First-principles data

Calculations on Y4Cr2TaSbO14 [C2/m] with a learned potential, Reuss's bound at 300 K, on a structure that the potential relaxed and DFT didn't yield a Reuss-averaged bulk modulus BR at room temperature (ML potential) of 192.1 GPa.